Calculated properties

We ran r²SCAN on RhPt in R-3m and found that its unit cell volume (hexagonal axes, 12 atoms) is 174.4 Å³.
When Cs2EuSiTe4 in I-42m is calculated with PBE, the cell volume (Z = 2) is 683.8 Å³ and the volume per atom is 42.74 Å³.
We ran PET-MAD-S 1.6 (machine-learned potential) on ScGaAl2O6 in P-3m1 and found that its unit cell volume is 99.43 Å³ and its number of formula units Z is 1.
We ran OFR2 on tetragonal ordered Sr₀.₅Ca₁.₅Ga in P4mm and found that its unit cell volume is 183.8 Å³ and its number of atoms in the cell is 6.
We ran r2SCAN+rVV10 on tetragonal BaPb₃Se₄ in I4/mmm and found that its unit-cell volume is 493.1 Å³ and its number of atoms in the cell is 16.
We ran HSE06 on orthorhombic HfNbC in Pmn2₁ and found that its conventional cell volume (Z = 2) is 90.36 Å³.
When rhombohedral Na₃SbTe₃ in R3m is calculated with LDA, the unit cell volume (hexagonal axes, 21 atoms) is 635.4 Å³.
We ran HISS on orthorhombic Sc₃Ni₆Zn₂In in Immm and found that its volume of the unit cell (24 atoms) is 336.4 Å³ and its volume per atom is 14.02 Å³.
When hexagonal WHf₃O₈ in P-6m2 is calculated with r2SCAN+rVV10, the unit-cell volume is 149.7 Å³, the number of atoms in the cell is 12 and the volume per atom is 12.47 Å³.
We ran r²SCAN on trigonal Hg₅ZnS₂Te₄ in P3m1 and found that its volume of the unit cell (Z = 1) is 373.4 Å³ and its volume per atom is 31.11 Å³.
We ran SevenNet-0+D3(BJ) (machine-learned potential) on Mg2Cd2Zn3S7 in R3m and found that its conventional cell volume (hexagonal axes) is 916.4 Å³ and its number of formula units Z is 3.
We ran r²SCAN on Ta3Ga2 in P4/mbm and found that its conventional cell volume (Z = 2) is 164.2 Å³ and its volume per atom is 16.42 Å³.
We ran r²SCAN on orthorhombic LiMgPO₄ in Pnma and found that its unit cell volume is 278.9 Å³ and its number of atoms in the cell is 28.
When tetragonal KN₃ in P4/mmm is calculated with LDA, the conventional cell volume is 61.39 Å³ and the number of formula units Z is 1.
We ran vdW-DF3-opt2 on B2 CoGa in Pm-3m and found that its cell volume (Z = 1) is 23.16 Å³.
We ran PBE+D3(BJ) on NaBiS2 in Fdd2 (remark: doubtful) and found that its unit cell volume is 739.4 Å³ and its number of formula units Z is 8.
We ran r²SCAN on monoclinic Cs₄Cu₂PdS₆ in C2/m and found that its volume of the conventional unit cell is 860.3 Å³, its number of formula units Z is 2 and its volume per atom is 33.09 Å³.
We ran PBE on B20 FeSi and found that its unit-cell volume (8 atoms) is 88.00 Å³.
When Y2Fe in I4/mmm is calculated with r2SCAN+rVV10, the conventional cell volume is 150.4 Å³ and the number of formula units Z is 2.
We ran r²SCAN on orthorhombic Pb₅Cu₂(CO₃)(SO₄)₃(OH)₆ in Pmn2₁ and found that its unit cell volume is 953.8 Å³ and its number of formula units Z is 2.
When tetragonal BaZn₃Al in I4mm is calculated with optPBE-vdW, the unit cell volume (10 atoms) is 232.7 Å³.
We ran r²SCAN on V2Re in I4/mmm and found that its unit cell volume (Z = 2) is 81.30 Å³.
When alpha-NaAlO₂ in R-3m is calculated with MACE-MPA-0 (machine-learned potential), the unit cell volume (hexagonal axes) is 117.6 Å³ and the number of atoms in the cell is 12.
When hexagonal La₂Cu₂PbSn in P-6m2 is calculated with LDA, the unit cell volume (6 atoms) is 143.1 Å³.
We ran r²SCAN on Li2O2 in P-6m2 and found that its volume of the unit cell (Z = 1) is 32.68 Å³.
When LaAg2Pt3 in Cmmm is calculated with BEEF-vdW, the unit cell volume (Z = 2) is 245.4 Å³.
When ZnCP2 in R-3m is calculated with r²SCAN, the conventional cell volume (hexagonal axes, Z = 3) is 220.4 Å³.
When rock-salt RbF in Fm-3m is calculated with LAK, the unit-cell volume (8 atoms) is 175.4 Å³.
When tetragonal ordered BeSe₀.₂₅Te₀.₇₅ in P-4m2 is calculated with mBEEF, the volume of the unit cell is 167.9 Å³ and the number of atoms in the cell is 8.
When IrPTe in Pbca is calculated with HSE06+D3, the unit-cell volume is 430.8 Å³ and the number of formula units Z is 8.
When zinc-blende ZnPo is calculated with HSEsol, the unit cell volume is 247.5 Å³, the number of formula units Z is 4 and the volume per atom is 30.94 Å³.
We ran optB88-vdW on orthorhombic K₂TiO₃ in Imm2 and found that its unit-cell volume is 185.1 Å³ and its number of atoms in the cell is 12.